Simulation summary

Formula; Space group; Functional; Unit cell volume (Z = 4) [Å³]
Sr2AgBi; Pm-3m; PBEsol; 499.3